Computed values

InAl3P3As (space group Amm2), at 1 GPa; r²SCAN; min. optical phonon freq. at Γ (imag. as negative) 60.85 cm^-1; lattice thermal conductivity at 300 K, averaged over x, y and z 31.98 W/mK; lattice thermal conductivity (κ_xx + κ_yy + κ_zz)/3 at 300 K with one isotope per element 32.03 W/mK
trigonal SrLa2Al3O9 (space group P-3m1); r²SCAN; formation energy from the elements -3.37 eV per atom
FrCl4 (space group P1); r2SCAN+rVV10 shifted to the HSE06 gap; theoretical offset of the absorption onset above the band gap 0.00 eV; E_onset (direct absorption, α = 10/μm) 3.03 eV; α_dir(589 nm) 0.00 per μm; ideal solar cell efficiency η (thickness L = 0.5 μm, direct absorption) 4.2 %
PdCoO2(0001)/AlN(11-20) stack; r2SCAN+rVV10 (remark: this method failed a lab check: work of separation); separation work 3.55 J m⁻²
ilmenite-type TiSnO3 (space group R-3); strained cells' levels (r2SCAN, without spin-orbit coupling); deformation potential E_def of the valence band 3.3 eV
Zr2TaNbGe2 (space group Immm); r²SCAN (remark: metallic, and in good metals electrons carry most of the heat); electronic thermal conductivity κ_e at 300 K estimated using the Wiedemann-Franz law 41 W/mK; Pugh's ratio B/G 2.13; longitudinal acoustic velocity 5.30 km/s; transverse sound velocity 2.85 km/s; mean sound velocity v_m 3.18 km/s; Debye temperature 357 K; amorphous limit of the lattice thermal conductivity 0.87 W/mK
Sr3Ag4In4 (space group Immm); r²SCAN; principal component of the electric field gradient at the indium site -5.88 ×10²¹ V/m²; EFG asymmetry parameter η at the In site 0.80; In quadrupolar coupling magnitude 110 MHz; highest ν_NQR(In) 17.3 MHz
Ti6MoIn5 (space group C2/m); r²SCAN; V/N 18.6 Å3/atom
Ba3Pb2(BO3)3Br (space group C2221); r²SCAN; electron polaron coupling constant α 6.53; α_h 4.74; hole-polaron binding energy E_b 187 meV; polaron mass for holes 4.4 mₑ; mean LO phonon frequency ω_LO 37 meV
orthorhombic CsAgF2 (space group Cmcm); r²SCAN; band gap E_g neglecting spin-orbit coupling (r2SCAN) 1.85 eV
trigonal Li2MnN2 (space group P-3m1); r²SCAN; average QTAIM charge of Li 0.85 e; average QTAIM charge of Mn 1.64 e; average QTAIM charge of N -1.67 e
orthorhombic AgMnCrS4 (space group Imma); HSE; theoretical single-spin-channel band gap 1.74 eV